DFT (r2SCAN) gives Y₄C₃ (No. 220) a formation energy per atom of -0.39 eV atom⁻¹.
r2SCAN+rVV10 predicts that YCuNiS₄ (No. 8) has a formation energy per atom of -1.01 eV atom⁻¹.
r2SCAN+U gives Na₂UPuBr₈ (No. 10) a formation energy per atom of -1.83 eV atom⁻¹.
r2SCAN+rVV10 gives TbTaO4 (P2/c) (no spin) a formation energy per atom of -3.63 eV atom⁻¹.